DFT results

| Formula | Symmetry | Case | Theory | Remark | Result |
|---|---|---|---|---|---|
| Mn1 Rh4 Ti5(110) surface | P4/mmm, no. 123 | 6.3 Å thin film | DFT (PBEsol) | - | surface energy 2.34 J/m2 |
| Au1 Pt1 Se4(001) surface | P2/m, no. 10 | - | r²SCAN+D4 | - | surface energy 0.22 J/m2 |
| C15H15NO3S | P-1, no. 2 | - | r²SCAN+rVV10 | - | quadrupole coupling size (S) 9.78 MHz; highest NQR line (S) 4.95 MHz |
| Mo4 S1 Se7 | R3m, no. 160 | two-dimensional structure, 1L nanosheet | r²SCAN+D3(BJ) | - | cleavage energy 0.43 J/m2 |
| Fe4 Nb1 Si2 | P42/mnm, no. 136 | - | r²SCAN+SOC | - | orbital moments (spins along a, Nb) -0.004 μB |
| Rb3 Te8 Y3 Zr1 | R-3m, no. 166 | - | r²SCAN+rVV10 | - | nearest neighbours (Zr–Te) 2.96 Å; nearest neighbours (Y–Te) 3.07 Å; nearest neighbours (Rb–Te) 3.60 Å |
| D022 NbNi3 | - | - | phonons alone in r²SCAN, at 300 K | - | mean free path of electrons at 300 K in r2SCAN, with any correction for spin-orbit coupling 12.9 nm; phonon-limited resistivity at 300 K 11.03 μΩ cm |
| Cd2 Mg1 O6 W1 | R3, no. 146 | 5 GPa | r2SCAN meta-GGA | - | lowest optical phonon at the zone centre (negative if imaginary) 14.55 cm⁻¹; mean electronic relative permittivity 4.953; long-wavelength refractive index (mean over directions) 2.225; birefringence (extraordinary less ordinary index) -0.026 |
| Mg1 Si1 | Pnma, no. 62 | - | vdW-DF-cx | - | density of states within about 0.4 eV of the Fermi level 0.294 states/eV per atom |
| alpha-BiB3O6 | - | - | r2SCAN meta-GGA | - | elastic constant (C44) 14.3 GPa; elastic constant (C55) 79.8 GPa; elastic constant (C66) 72.7 GPa; elastic constant (C15) -61.1 GPa; elastic constant (C25) 9.6 GPa; elastic constant (C35) -59.6 GPa |
| Mn6NiAl | Pm-3 | - | DFT (PBEsol) | - | magnetic moment 0.24 μB/atom |
| Ba1 Ge2 Sr3 | Pmc21, no. 26 | electron carriers | r²SCAN+SOC | The undoped crystal's own electrons and holes change the coefficient by 10 μV/K or more up to 10¹⁸ per cm³ at 600 K and up to 10¹⁹ at 900 K, and the second set's often at heavier doping and lower temperature too. Those values hang on the gap, and on giving electrons and holes the same relaxation time. r2SCAN usually makes a gap too narrow. HSE06 gives these bands a gap of 0.54 eV | Seebeck coefficient at 300 K (doping 1e+18 per cm³) -321 μV/K; Seebeck coefficient at 300 K (doping 1e+19 per cm³) -145 μV/K; Seebeck coefficient at 300 K (doping 1e+20 per cm³) -46 μV/K |
| Ba2 Ge2 Sr1 | C2/c, no. 15 | - | r2SCAN meta-GGA | - | calculated band gap 0.00 eV |
| Pb7 Sn1 Te8(311) surface | Fm-3m, no. 225 | terminated by half a layer of Pb, with 4 Te beneath, from the bulk band edges | r²SCAN+rVV10 | - | surface electron affinity 3.65 eV |
| Cs3 H1 O4 S1 | P-43m, no. 215 | - | SevenNet-0 (machine-learned potential) | without LO-TO splitting | highest zone-center phonon 965 cm-1 |
| Cl4 W1 | C2/m, no. 12 | - | r²SCAN+D4 | - | magnetic moment 0.00 μB/atom |